First-principles data

At the r2SCAN meta-GGA level, SrLa2Rh (space group P63/mmc, No. 194) shows a colour parameter L* of 72, an a* value of 4, a b* coordinate in CIELAB colour space of 2 and a CIE 1976 a,b chroma of 5.
At the r2SCAN meta-GGA level, wurtzite boron nitride shows an average vibrational frequency of the boron atoms of 878 1/cm and an average vibrational frequency of the nitrogen atoms of 829 1/cm.
At the HSE06 hybrid DFT level, the B-Al pair (B_{Si}–Al_{Si}) in HfSiO4 (hafnium orthosilicate) (space group I41/amd, No. 141) (remark: Al_Si–B_Si can rearrange into a lower defect) shows a charge-state transition level (1−/0) referenced to the VBM of 1.34 eV, a charge-state transition level (1−/0) under the CBM of 5.90 eV, a charge-state transition level (2−/1−) referenced to the VBM of 1.44 eV and a charge-state transition level (2−/1−) under the CBM of 5.80 eV.
According to r2SCAN meta-GGA, ordered Sc0.5Al0.5N (space group P-4m2, No. 115) (under an applied pressure of 2 GPa) has a calculated energy band gap of 2.5 eV.
According to r²SCAN+U and HSE06, CrMoO4 (space group I41md) has a frequency of the highest polar LO mode of 787 1/cm.
At the r²SCAN+rVV10 level, Zn2SnAs3 (space group Cc, No. 9) shows a Fermi-level DOS including spin-orbit effects of 0.35 per eV per atom.
According to r2SCAN meta-GGA, La2Rh4IrB4 (space group Fmmm, No. 69) has an electronic DOS at the Fermi energy of 0.34 per eV per atom.
At the r2SCAN meta-GGA level, BaNi10P6 (space group Cmce) shows an average Bader volume of Ba of 23.3 Å^3, an average Bader volume of Ni of 10.9 Å^3 and an average Bader volume of P of 15.4 Å^3.
At the r2SCAN meta-GGA level, YTeF (space group Pnma, No. 62) (fixed YSeF cell) shows a static εr of 13.
At the r2SCAN meta-GGA level, La3AuIn3 (space group C2/m, No. 12) shows a Fermi-level DOS including spin-orbit effects of 0.61 per eV per atom.
According to r²SCAN+rVV10, trigonal tellurium (space group P3121, No. 152) (at T = 600 K) has a 100 × F_cubic/F_harmonic at classical thermal displacements of 30, a percent 4-phonon contribution to τ⁻¹ of heat-carrying phonons of 13 and an off-diagonal contribution to lattice thermal conductivity in percent of 7.
At the HSEsol+SOC level, La2AlO2 (space group I4/mmm, No. 139) shows a calculated energy band gap of 0.0 eV.
At the r2SCAN meta-GGA level, BaPd2S4(001) surface (space group P21/m, No. 11) (a half layer of Ba2S2 termination above S) shows an out-of-plane displacement of outer sulfur atoms (positive away from the slab centre) of 0.07 Å and an out-of-plane displacement of outer barium atoms (positive away from the slab centre) of -0.39 Å.
According to r²SCAN+rVV10 with HSE06 band edges, a Li-on-Mg substitution in ordered Mg0.75Hg0.25Se (space group P-43m, No. 215) has a ZPL energy for electron capture by the 0 charge state of 1.69 eV, a relaxation energy E_rel (electron capture, initial charge 0) of 0.61 eV, an average phonon energy for electron capture in charge state 0 of 25 meV, a S (Huang–Rhys, lower bound) for e⁻ capture at q = 0 of 24.8, a classical electron capture barrier for charge state 0 of 0.48 eV and a PL peak position for radiative electron capture by the 0 charge state of 1.08 eV.
According to r2SCAN meta-GGA, BaPd2Si4 (space group I4/mmm, No. 139) has a N_5d(EF) of Ba in states/(eV·Ba atom) of 0.42, a N_4d(EF) of Pd in states/(eV·Pd atom) of 0.30 and a N_3p(EF) of Si in states/(eV·Si atom) of 0.54.
At the vdW-DF-C09 level, PtZn2 (space group P-3m1, No. 164) (remark: without LO-TO splitting) shows a highest Γ-point phonon frequency of 192 1/cm.